| compound | space group | case | method | remark | result | expt. |
|---|---|---|---|---|---|---|
| Co3Ga | I4/mmm | (100) surface, 7.2 Å film | GGA-PBEsol | - | magnetic moment 1.02 Bohr magnetons per atom | - |
| B2 CoGa | Pm-3m | +2% uniaxial strain along [001], other dimensions held | r²SCAN | - | strain energy 3.543 meV atom⁻¹; tension-positive uniaxial stress 4.557 GPa | - |
| orthorhombic FrVOF3 | Pbam | - | r2SCAN+U | - | zz component of the Fr electric-field-gradient tensor in its principal axis system 5.25 ×10²¹ V/m²; Fr quadrupolar asymmetry parameter η_Q 0.27; zz component of the V electric-field-gradient tensor in its principal axis system -4.76 ×10²¹ V/m²; V quadrupolar asymmetry parameter η_Q 0.15; absolute value of the nuclear quadrupole coupling constant of vanadium 5.99 MHz; highest-frequency V NQR line 1.28 MHz | - |
| tetragonal V2CrFe | P4/mmm | - | r²SCAN | - | plasma frequency ω_p 4.74 eV; RMS Fermi velocity 4.47 ×10⁵ m/s; bulk resistivity × electron mean free path 10.5 ×10⁻¹⁶ Ω m²; minimum plasma frequency 4.68 eV; ω_p,max 4.86 eV; ρλ along the most favorable axis 10.5 ×10⁻¹⁶ Ω m² | - |
| NbTaCo | Imma | - | r²SCAN | doubtful: a missing or small moment may come from starting with too little spin, or none | lowest Γ-point phonon frequency excluding acoustic modes (imaginary reported as negative) -45.47 cm^-1 | - |
| trigonal TlSb3F18 | P-3 | - | r2SCAN+rVV10 | - | DOS effective mass m_d* of the conduction band 1.1 m₀; effective density of states for electrons at T = 300 K 2.9e+19 cm⁻³; energy distance from the lowest conduction band to the next 0.72 eV; hole density-of-states effective mass 27 m₀; effective DOS N_v (T = 300 K) 3.5e+21 cm⁻³; energy offset between the first and second valence bands 0.00 eV | - |
| tetragonal TiAl3(112) grown on rhombohedral KTbS2(10-14) | - | - | r2SCAN+rVV10 | this method failed a lab check: work of separation | W_sep 0.683 J/m2 | - |
| rhombohedral Tl3Sc3HfS8 | R-3m | - | HSE | - | theoretical direct band gap 1.58 eV; theoretical energy gap including spin-orbit interaction 1.40 eV; theoretical direct band gap with SOC 1.49 eV | - |
| orthorhombic CoRu5Al6 | Immm | - | r²SCAN | - | zz component of the Co electric-field-gradient tensor in its principal axis system 1.67 ×10²¹ V/m²; Co quadrupolar asymmetry parameter η_Q 0.41; absolute value of the nuclear quadrupole coupling constant of cobalt 16.9 MHz; highest-frequency Co NQR line 3.57 MHz | - |
| rhombohedral La9Al5S21 | R3 | - | r²SCAN | - | density 4.15 g/cm3; decomposition energy (negative if stable) -13 meV atom⁻¹; crystal binding energy relative to isolated atoms 5.41 eV per atom | - |
| tetragonal Cu2InO4 | I41/a | - | GW (G0W0 from HSE06) | - | quasiparticle weight at the valence band maximum 0.74; quasiparticle renormalization factor Z at the CBM 0.73 | - |
| monoclinic K3NaN4Br2 | Cm | - | r²SCAN | - | density 2.501 g/cm3; mean nearest-neighbor separation 2.137 angstrom; unit cell dimension a 14.87 angstrom; unit cell dimension b 4.247 angstrom; cell parameter along the c axis 7.526 angstrom; lattice angle β of the conventional cell 95.84 ° | - |
| monoclinic AgHg2InS4 | Cm | - | HSE06+SOC | - | σ/τ (undoped, best-conducting axis, 600 K) 0.0066 ×10¹⁸ per Ω m s; σ/τ (undoped, best-conducting axis, 900 K) 0.11 ×10¹⁸ per Ω m s; relaxation-time-normalized conductivity at 600 K (undoped, second-highest principal value) 0.0051 ×10¹⁸ per Ω m s; relaxation-time-normalized conductivity at 900 K (undoped, second-highest principal value) 0.087 ×10¹⁸ per Ω m s; undoped σ/τ along the least conducting axis at 600 K 0.0047 ×10¹⁸ per Ω m s; undoped σ/τ along the least conducting axis at 900 K 0.081 ×10¹⁸ per Ω m s | - |
| InI | Cmcm | - | optB86b-vdW | - | enthalpy of formation -0.49 eV per atom | formation enthalpy = -116.3 kJ/mol (298 K) |
| Hf2TaSi2 | P4/mbm | - | r²SCAN | - | bulk modulus 175 GPa | - |
| monoclinic LaCrF7 | P21/c | - | r2SCAN+U | - | magnetic moment 0.22 Bohr magnetons per atom | - |